DFT results

CaCSbF (C2/m)
functional: DFT (r2SCAN)
total spin moment: 0.00 μB/formula unit